Simulation summary

Formula  Space group  Method  Result
monoclinic Al2GaInP3As  Cm  BEEF-vdW  unit cell volume 366.1 Å³; number of formula units Z 2
orthorhombic Nb2VHfN4  Pmm2  DFT-r2SCAN  unit cell volume 82.88 Å³; number of atoms in the cell 8
Mg2Sn2S3Se  Cm  DFT-PBEsol  unit cell volume 344.0 Å³; number of atoms in the cell 16
WFe2Ni  P4/mmm  DFT-r2SCAN  unit cell volume (4 atoms) 47.44 Å³; volume per atom 11.86 Å³
monoclinic PtHfSe4  P2/m  vdW-DF-C09  unit cell volume 136.2 Å³; number of atoms in the cell 6; volume per atom 22.70 Å³
orthorhombic KLaSiC4N8  P21212  DFT-r2SCAN  unit cell volume 497.7 Å³; number of atoms in the cell 30
Heusler SnPd2Lu  -  DFT-r2SCAN  unit cell volume (16 atoms) 296.2 Å³
orthorhombic Hf3SiO  Cmcm  r2SCAN+rVV10  unit cell volume (20 atoms) 313.4 Å³
monoclinic FeMnYO4  C2/m  DFT-r2SCAN  unit cell volume (28 atoms) 352.8 Å³
LiSCN  Pnma  r2SCAN+rVV10  unit cell volume 233.6 Å³; number of formula units Z 4; volume per atom 14.60 Å³
cubic perovskite SnKI3  -  DFT-r2SCAN  unit cell volume (Z = 1) 236.7 Å³
tetragonal LiO2  P-421m  DFT-r2SCAN  unit cell volume (Z = 2) 49.08 Å³; volume per atom 8.180 Å³
orthorhombic WGe2SiO8  Immm  DFT (LDA)  unit cell volume (Z = 2) 228.2 Å³
monoclinic HfAlBO5  C2/c  DFT-r2SCAN  unit cell volume (32 atoms) 284.8 Å³; volume per atom 8.900 Å³
monoclinic Sn3Ba2S8  C2/m  r2SCAN+rVV10  unit cell volume (26 atoms) 711.9 Å³
orthorhombic AlGaFe2  Pmmm  DFT-r2SCAN  unit cell volume 207.5 Å³; number of formula units Z 4; volume per atom 12.97 Å³
tetragonal Be2Pb3S5  I4/mmm  DFT-HSE06  unit cell volume (Z = 2) 453.7 Å³
rhombohedral Ta4Na2O11  R-3c  vdW-DF2  unit cell volume (hexagonal axes, 102 atoms) 1311 Å³
tetragonal Ni12CoGe3  P4/mmm  DFT-r2SCAN  unit cell volume (16 atoms) 175.0 Å³
orthorhombic InAl2PtSr3Si2  Amm2  DFT-PBEsol  unit cell volume (Z = 2) 405.7 Å³
rhombohedral ordered Ta1.5Nb1.5Pt  R32  MACE-MPA-0 (machine-learned potential)  unit cell volume (hexagonal axes) 415.0 Å³; number of atoms in the cell 24; volume per atom 17.29 Å³
Au  Fm-3m  DFT-r2SCAN  unit cell volume (4 atoms) 70.12 Å³
tetragonal Ga3Fe  P42/mnm  PET-OMat-S (machine-learned potential)  unit cell volume (Z = 4) 257.1 Å³
orthorhombic InZnON  Pca21  DFT-r2SCAN  unit cell volume (Z = 4) 218.9 Å³
demicheleite-(Br) (BiSBr)  -  r2SCAN+D3(BJ)  unit cell volume 328.4 Å³; number of atoms in the cell 12
rhombohedral ordered Ge0.5Si0.5C  R3m  PET-OMAD-S (machine-learned potential)  unit cell volume (hexagonal axes) 133.2 Å³; number of atoms in the cell 12; volume per atom 11.10 Å³
monoclinic ZnHgAs4  Pc  r2SCAN+rVV10  unit cell volume 298.1 Å³; number of formula units Z 2; volume per atom 24.84 Å³
tetragonal Ga4Pd3AuSr2  P-4m2  PET-OMat-S (machine-learned potential)  unit cell volume 210.0 Å³; number of formula units Z 1
monoclinic Mo2CeBaO6  P21  r2SCAN+U  unit cell volume (20 atoms) 270.2 Å³
Ni6SbTe2  I-4m2  r2SCAN+rVV10  unit cell volume (Z = 2) 284.0 Å³; volume per atom 15.78 Å³
orthorhombic SnCSi2O8  Pmmm  DFT-PBEsol  unit cell volume (12 atoms) 106.2 Å³
orthorhombic GeSiO4  Cmmm  DFT-r2SCAN  unit cell volume 102.3 Å³; number of formula units Z 2; volume per atom 8.528 Å³